Computed values

ZnTe–CdTe alloy (10% CdTe) doped with P to 10^17.9 cm⁻³, grown at 950 °C, anion share 0.48 and a hydrogen partial pressure of 10^−1 bar, with a post-growth anneal at 400 °C by VASP (PBEsol) -> log10 p (cm^-3) 18.70, E$_A$ − E$_V$ 0.0452 eV, log10 of the compensating charge density in cm⁻³ 13.47, dopant chemical potential relative to saturation -0.814 eV
V$_3$OsSi$_4$ (R3) by DFT-r2SCAN -> magnetic moment per atom 0.00 μ_B/atom
Rb2CO3 (Pnma) by r²SCAN+rVV10 -> D$_{calc}$ 3.72 g/cm^3, formation energy ΔE$_{cp}$ relative to the most competing phases -288 meV atom⁻¹, E$_{coh}$ per atom 4.91 eV per atom [experiment: Rb2CO3 (P21/c): density = 3.545 g/cm³]
dipotassium carbonate (K$_2$CO$_3$) (P6$_3$/mmc) by DFT-PBE -> ε$_s$ 9.3 [experiment: K2CO3 (P21/c): static permittivity = 5.6 (288 K, at 100 MHz)]